DFT results

Formula, Space group, System, Method, Calculated E_gap [eV]
Li2CuF6, Pnnm, -, r2SCAN, 0.6
Co₃Ga₂In₂, R3̄m, +1.5% (101̄0) biaxial strain, PBEsol, 0.0
Ti₄Ir₃, -, "thin (101̄0)-oriented layer, ≈13 Å thick, Ti → Hf substitution at the outermost Ti sites", HISS, 0.0
C₁₃H₁₆N₄O₂, P2₁2₁2, -, HSE06, 5.0